Formula  Symmetry  Method  Formation energy relative to the convex hull [meV per atom]  E_coh [eV atom⁻¹]  Density of states at the Fermi level [per eV per atom]  Band-structure Sommerfeld coefficient γ_band [mJ/(mol K²)]  Theoretical density [g/cm³]  Formation enthalpy with spin-orbit coupling [eV atom⁻¹]
tetragonal Ba2MgAg4Sn3  P-4m2, no. 115  DFT (r2SCAN)  51  3.10  0.40  9.4  6.79  -0.399